Calculations on monoclinic Na3SrBiO5 [C2/m] with r2SCAN+rVV10 yield a volume of the conventional unit cell (Z = 4) of 545.2 Å³. Calculations on trigonal CrMoN2 [P-3m1] with PET-OMat-S (machine-learned potential) yield a volume of the conventional unit cell (4 atoms) of 37.01 Å³ and a volume per atom of 9.252 Å³.